Simulation summary

When Cd3Hg2Zn3S8 in P3m1 (at 4.5 GPa) is calculated with Stillinger-Weber (force field) (remark: without LO-TO splitting), the maximum zone-center phonon frequency (no LO-TO splitting) is 484 cm-1.

When Mg4Ni in Ibam is calculated with r2SCAN, the calculated band-gap energy is 0.0 eV.

When CaRh2O6 in P-31m is calculated with r2SCAN, the splitting between the top valence band and the next same-spin band is 0.08 eV.

When TlMgVO4 in F-43m is calculated with HSE06, the calculated Eg^dir is 5.02 eV, the calculated band gap with SOC is 4.50 eV and the calculated minimum vertical band gap in the presence of SOC is 4.52 eV.